Task: estimate the PBEsol result for Sc$_{2}$AuAlGe$_{2}$ in Pmm2, no. 25.
Answer: volume of the unit cell 105.6 Å³ and number of formula units Z 1

Task: estimate the r2SCAN result for antimony phosphide (SbP) in R3m, no. 160.
Answer: volume of the unit cell (hexagonal axes) 142.4 Å³ and number of formula units Z 3

Task: estimate the optB88-vdW result for RuPdP in F$\bar{4}$3m, no. 216.
Answer: volume of the unit cell 177.8 Å³ and number of formula units Z 4

Task: estimate the PBEsol result for Y$_{3}$Te$_{2}$S$_{2}$ in C2/m, no. 12.
Answer: volume of the unit cell 399.9 Å³, number of formula units Z 2 and volume per atom 28.57 Å³

Q: What does r2SCAN give for KLiPt in P6$_{3}$/mmc, no. 194?
A: The volume of the unit cell (Z = 2) is 148.3 Å³.

Task: estimate the r2SCAN result for Sc$_{2}$BeGa in Fm$\bar{3}$m, no. 225.
Answer: volume of the unit cell (Z = 4) 276.3 Å³

Task: estimate the SOGGA result for Ni$_{6}$Ge$_{2}$Si in P$\bar{6}$, no. 174.
Answer: volume of the unit cell (Z = 1) 100.4 Å³ and volume per atom 11.16 Å³

Task: estimate the MACE-MPA-0 (machine-learned potential) result for TiV$_{2}$W$_{3}$N$_{6}$ in Imm2, no. 44.
Answer: volume of the unit cell (24 atoms) 227.6 Å³